Calculations on Ag2Mg3Br8 [C2/m] with r2SCAN+rVV10 yield a cell volume V of 689.5 Å³ and a number of formula units Z of 2.

With r²SCAN, we obtain for CaC6 [P6/mmm] a cell volume (7 atoms) of 72.66 Å³.

With MS0, we obtain for Ba3CaS4 [Cmmm] a unit cell volume of 492.1 Å³, a number of formula units Z of 2 and a volume per atom of 30.75 Å³.

Calculations on Nb3MoC2N2 [Pmm2] with PET-OMat-S (machine-learned potential) yield a unit-cell volume (Z = 1) of 89.12 Å³.